Crystal	Space group	Theory	m*_DOS (electrons) [m₀]	Nc at 300 K [cm⁻³]	gap to the next-higher conduction band [eV]	mh* [m₀]	Hole density-of-states effective mass [m₀]	Effective density of states at the valence band edge at 300 K [cm⁻³]
C18H18N4O6	P1	r²SCAN+rVV10	7.1	4.8e+20	1.07	2.7	4.7	2.5e+20